First-principles data

In the lab, Cu3Pd (disordered fcc (A1), Fm-3m) shows a Sommerfeld coefficient of 3.08 mJ/(mol K²). DFT-r2SCAN predicts that Cu3Au-type Cu3Pd has a hull distance of 0.0 meV atom⁻¹, an energy of cohesion of 4.04 eV/atom, a density of states at the Fermi level of 0.37 per eV per atom, a Sommerfeld parameter γ from the bare DOS at EF of 3.48 mJ/(mol K²) and a crystal density of 9.96 g/cm^3. DFT-r2SCAN predicts that SnHfO4 (P2/c) has a lowest optical phonon frequency at Γ (imaginary shown as negative) of 111.3 1/cm, an average linear CTE at room temperature of 1.946 ppm/K, a mean Gruneisen parameter ⟨γ⟩ (300 K) of 0.463, an isobaric heat capacity Cp at room temperature of 112.80 J/(mol K) and an entropy at 298.15 K of 114.48 J/(mol K). r2SCAN+rVV10 predicts that PtGe2Te2S2 (C2/m) has a heat capacity at 50 K and constant volume of 53.2 J/(mol K), a heat capacity at 100 K and constant volume of 110.6 J/(mol K), a heat capacity at 200 K and constant volume of 151.9 J/(mol K), a heat capacity at 298 K and constant volume of 163.8 J/(mol K), a heat capacity at 600 K and constant volume of 171.5 J/(mol K) and a heat capacity at 1000 K and constant volume of 173.6 J/(mol K). PBEsol+DMFT gives W4V2C3N3 (P3m1) (on the lattice of Nb2W4C3N3) a γ of 7.91 mJ/(mol K²). DFT-r2SCAN gives Rh7Fe9 (Pm-3m) a hull distance of 0.0 meV atom⁻¹, an energy of cohesion of 5.23 eV/atom, a density of states at the Fermi level of 0.61 per eV per atom, a Sommerfeld parameter γ from the bare DOS at EF of 23.0 mJ/(mol K²) and a crystal density of 9.59 g/cm^3. PBEsol+DMFT predicts that V3Mn2Pd (P4/mmm) has a γ of 10.284 mJ/(mol K²). PBEsol+DMFT gives the (110) surface of ScCoPtGa (F-43m) (6.5 Å film) a γ of 13.728 mJ/(mol K²). DFT-r2SCAN gives ZnAu3Sr (I4mm) a hull distance of 56 meV atom⁻¹, an energy of cohesion of 3.26 eV/atom, a density of states at the Fermi level of 0.38 per eV per atom, a Sommerfeld parameter γ from the bare DOS at EF of 4.50 mJ/(mol K²), a crystal density of 11.17 g/cm^3 and a SOC-corrected formation energy of -0.543 eV/atom. DFT-r2SCAN gives matlockite-type terbium oxide chloride (TbOCl) a vibrational entropy S_vib at T = 50 K of 7.8 J/(mol K), a vibrational entropy S_vib at T = 100 K of 26.1 J/(mol K), a vibrational entropy S_vib at T = 200 K of 58.5 J/(mol K), a vibrational entropy S_vib at T = 298 K of 82.5 J/(mol K), a vibrational entropy S_vib at T = 600 K of 130.5 J/(mol K) and a vibrational entropy S_vib at T = 1000 K of 168.0 J/(mol K). DFT-r2SCAN gives LaPtCuSi2 (I-4m2) a hull distance of 34 meV atom⁻¹, an energy of cohesion of 5.45 eV/atom, a density of states at the Fermi level of 0.37 per eV per atom, a Sommerfeld parameter γ from the bare DOS at EF of 4.30 mJ/(mol K²), a crystal density of 8.50 g/cm^3 and a SOC-corrected formation energy of -0.872 eV/atom. DFT-r2SCAN predicts that In3VTi4 (P4/mmm) has a hull distance of 35 meV atom⁻¹, an energy of cohesion of 4.02 eV/atom, a density of states at the Fermi level of 0.65 per eV per atom, a Sommerfeld parameter γ from the bare DOS at EF of 12.24 mJ/(mol K²) and a crystal density of 6.74 g/cm^3. DFT-r2SCAN gives PtNbTa (Fmm2) a hull distance of 83 meV atom⁻¹, an energy of cohesion of 7.15 eV/atom, a density of states at the Fermi level of 0.75 per eV per atom, a Sommerfeld parameter γ from the bare DOS at EF of 5.31 mJ/(mol K²), a crystal density of 15.38 g/cm^3 and a SOC-corrected formation energy of -0.459 eV/atom. DFT-r2SCAN predicts that In2Zr9Hf (P4/mmm) has a hull distance of 30 meV atom⁻¹, an energy of cohesion of 5.37 eV/atom, a density of states at the Fermi level of 0.86 per eV per atom, a Sommerfeld parameter γ from the bare DOS at EF of 24.4 mJ/(mol K²), a crystal density of 7.50 g/cm^3 and a SOC-corrected formation energy of -0.179 eV/atom. r2SCAN+rVV10 predicts that Cs3PaNp2S6 (C2/m) has a hull distance of 9 meV atom⁻¹, an energy of cohesion of 4.98 eV/atom, a density of states at the Fermi level of 0.46 per eV per atom, a Sommerfeld parameter γ from the bare DOS at EF of 12.8 mJ/(mol K²), a crystal density of 6.01 g/cm^3 and a SOC-corrected formation energy of -1.804 eV/atom. PBEsol+DMFT gives a Sn2NiFeV2(110) slab (I-42d) (4.1 Å film) a γ of 56.094 mJ/(mol K²). DFT-r2SCAN gives novgorodovaite (Ca2(C2O4)Cl2·2H2O) a heat capacity at 50 K and constant volume of 40 J/(mol K), a heat capacity at 100 K and constant volume of 118 J/(mol K), a heat capacity at 200 K and constant volume of 200 J/(mol K), a heat capacity at 298 K and constant volume of 245 J/(mol K), a heat capacity at 600 K and constant volume of 309 J/(mol K) and a heat capacity at 1000 K and constant volume of 346 J/(mol K).